Simulation summary

Within DFT (PBEsol), CrTi<sub>2</sub>N<sub>3</sub> [Immm] is found to have a volume of the conventional unit cell (12 atoms) of 108.0 Å³ and a volume per atom of 8.997 Å³.
Within DFT (PBEsol), Ca<sub>3</sub>PI<sub>3</sub> [Pmm2] is found to have a volume of the conventional unit cell of 269.6 Å³ and a number of formula units Z of 1.
Within r2SCAN meta-GGA, Ta2Cr3Mn [Cmmm] is found to have a volume of the conventional unit cell of 161.4 Å³ and a number of formula units Z of 2.
Within vdW-DF3-opt2, Mn<sub>4</sub>VTi<sub>3</sub> [P4/mmm] is found to have a volume of the conventional unit cell of 100.1 Å³ and a number of atoms in the cell of 8.
Within OFR2, GaAl<sub>2</sub>PtSr<sub>2</sub> [P-6m2] is found to have a volume of the conventional unit cell of 150.8 Å³ and a number of atoms in the cell of 6.
Within DFT (PBE), hexagonal WN [P-6m2] is found to have a volume of the conventional unit cell (Z = 1) of 20.64 Å³ and a volume per atom of 10.32 Å³.
NbCoPb<sub>2</sub>O<sub>6</sub> [Fm-3m] was studied in PET-OMAD-S (machine-learned potential), where its volume of the conventional unit cell (40 atoms) equals 471.3 Å³ and its volume per atom equals 11.78 Å³.
SnSrCs<sub>2</sub>I<sub>6</sub> [Fm-3m] was studied in r2SCAN+rVV10, where its volume of the conventional unit cell equals 1981 Å³, its number of atoms in the cell equals 40 and its volume per atom equals 49.52 Å³.
Be<sub>3</sub>GeTe<sub>5</sub> [P1] was studied in r2SCAN+rVV10, where its volume of the conventional unit cell (Z = 1) equals 231.5 Å³.
ZnBa<sub>3</sub>O<sub>4</sub> [Cmmm] was studied in r2SCAN meta-GGA, where its volume of the conventional unit cell (16 atoms) equals 308.7 Å³.
Sn<sub>2</sub>CuPd<sub>6</sub> [C2/m] was studied in r2SCAN meta-GGA, where its volume of the conventional unit cell (Z = 2) equals 281.5 Å³.
Hf<sub>2</sub>InLiO<sub>6</sub> [R3] was studied in SevenNet-0 (machine-learned potential), where its volume of the conventional unit cell (hexagonal axes, 30 atoms) equals 374.4 Å³.
YLaSiS<sub>5</sub> [C2/c] was studied in r2SCAN+rVV10, where its volume of the conventional unit cell equals 1540 Å³, its number of formula units Z equals 8 and its volume per atom equals 24.07 Å³.
Within r2SCAN meta-GGA, Li4Be4AsP3 [Imm2] is found to have a volume of the conventional unit cell (24 atoms) of 347.5 Å³.
ZnBiKSe<sub>3</sub> [P2<sub>1</sub>/m] was studied in r2SCAN+rVV10, where its volume of the conventional unit cell equals 351.4 Å³ and its number of atoms in the cell equals 12.
Rh<sub>9</sub>Zr<sub>2</sub>Sc<sub>5</sub>Y<sub>4</sub>B<sub>16</sub> [R-3m] was studied in r2SCAN meta-GGA, where its volume of the conventional unit cell (hexagonal axes) equals 1367 Å³, its number of atoms in the cell equals 108 and its volume per atom equals 12.66 Å³.
Within HSE06 hybrid DFT, NiRuW<sub>2</sub> [Pmm2] is found to have a volume of the conventional unit cell (4 atoms) of 55.33 Å³.
Within DFT (PBEsol), Al<sub>4</sub>Ni<sub>3</sub> [C2/m] is found to have a volume of the conventional unit cell of 196.2 Å³ and a number of atoms in the cell of 14.
FeBaC<sub>2</sub>O<sub>6</sub> [R-3c] was studied in PBE+U, where its volume of the conventional unit cell (hexagonal axes, Z = 6) equals 787.2 Å³.
Zn<sub>2</sub>P<sub>2</sub>S<sub>6</sub> [C2/m] was studied in BLYP (remark: it relaxed far from the starting structure), where its volume of the conventional unit cell (20 atoms) equals 817.8 Å³.
TiBaS<sub>3</sub> [R3m] was studied in DFT-LDA, where its volume of the conventional unit cell (hexagonal axes) equals 316.6 Å³, its number of atoms in the cell equals 15 and its volume per atom equals 21.11 Å³.
Al<sub>2</sub>CaSi<sub>2</sub>O<sub>8</sub> [P-3] was studied in rigid-ion Morse (force field), where its volume of the conventional unit cell (13 atoms) equals 161.5 Å³.
Mn<sub>3</sub>GeO<sub>6</sub> [R3] was studied in r2SCAN+U, where its volume of the conventional unit cell (hexagonal axes) equals 311.7 Å³ and its number of atoms in the cell equals 30.
Within EAM (force field), Ta3Mo2 [R-3m] is found to have a volume of the conventional unit cell (hexagonal axes, Z = 3) of 255.2 Å³.